First-principles data

1. HfS2 (space group No. 11), hole transport: r2SCAN + SOC (PF/τ)_max (300 K, abs(S) ≥ 100 μV/K) 10 ×10¹⁰ W/(m K² s)
2. In2SnTe (space group No. 122), calculated at 600 K: r2SCAN+rVV10 third- to second-order force ratio F_3/F_2 in percent at classical thermal displacements 29, percent of heat-carrying phonon scattering due to four-phonon processes 33, coherences' conductivity κ_C as a percentage of total lattice thermal conductivity 7
3. HfO2 (space group Pca21), Al on Hf's site next to Mg on Hf's site: DFT-HSE06 (remark: the host may rearrange around Al_Hf–Mg_Hf(0); the host may rearrange around Al_Hf(+1); the host may rearrange around Mg_Hf(+1)) complex binding energy (positive = bound) for Fermi level at the host's own trapped hole's level 0.66 eV
4. CdZn2Te3 (space group No. 9), mobile electrons: HSE06 + SOC (PF/τ)_max (600 K, abs(S) ≥ 100 μV/K) 3.6 ×10¹⁰ W/(m K² s), (PF/τ)_max (900 K, abs(S) ≥ 100 μV/K) 8.0 ×10¹⁰ W/(m K² s)
5. Hf2VS2Se4 (space group No. 8), +2% biaxial strain parallel to (001): PBEsol+DMFT maximum long-time d-shell magnetic moment in the paramagnetic phase 1.268 Bohr magnetons, largest unscreened (instantaneous) d-shell local moment 2.021 Bohr magnetons, quasiparticle mass renormalisation 2.264
6. Rb4CuGe2O7 (space group No. 2): DFT-HSE06 magnitude of the largest Cu magnetic moment within atomic spheres 0.70 Bohr magnetons
7. Cs2SeOF4 (space group Cmcm): DFT-r2SCAN m_e* 2.30 m0
8. BaSc2As2 (space group No. 139): r2SCAN+rVV10 maximum spin moment within an atomic sphere 0.42 Bohr magnetons
9. Ba6Rh5O16 (space group No. 64): DFT-r2SCAN average Bader volume of Ba 23.0 Å³, average Bader volume of Rh 10.5 Å³, average Bader volume of O 12.9 Å³
10. AgPdZr2F11 (space group No. 12), neutral Zr vacancy, Zr-rich growth conditions: DFT-r2SCAN unrelaxed defect formation energy 20.93 eV
11. CoPd2 (space group No. 139): DFT-PBEsol current-weighted average electron MFP ⟨ℓ⟩ at room temperature 56 nm, current spin polarization (majority spin positive) 84 %
12. AgSn2Se3 (space group No. 71): TPSS density of states N(E) averaged over approximately E_F ± 0.2 eV 0.351 states/eV per atom